DFT results

| crystal | symmetry | theory | remark | result |
|---|---|---|---|---|
| In3AsSb2 | I-4m2 | PET-OMat-S (machine-learned potential) | - | unit cell volume (12 atoms) 409.8 Å³ |
| cubic CaGeO3 perovskite | - | rigid-ion Morse (force field) | - | cell volume (Z = 1) 52.59 Å³; volume per atom 10.52 Å³ |
| Xe | Fm-3m | HSE06+D3 | - | unit cell volume 289.6 Å³; number of atoms in the cell 4; volume per atom 72.39 Å³ |
| KAsSe2 | Cc | r2SCAN+rVV10 | - | cell volume 968.3 Å³; number of atoms in the cell 32 |
| BiRh4Zr4Sb3 | P-43m | PBEsol | - | volume of the conventional unit cell 247.5 Å³; number of formula units Z 1 |
| Hf3GeO8 | Pmmm | HSE06 | - | volume of the conventional unit cell (Z = 1) 141.9 Å³ |
| PtNiGeSi | Pmn21 | PET-OMat-S (machine-learned potential) | - | unit cell volume 116.6 Å³; number of atoms in the cell 8 |
| AgBaPTe4 | I-4 | PBEsol | doubtful: it relaxed to a cell whose proportions differ from the given one's by over 8% | volume of the unit cell 519.3 Å³; number of formula units Z 2 |